Lu2HfO5 (Pnma) / r2SCAN meta-GGA / total magnetic moment per formula unit: 0.00 μB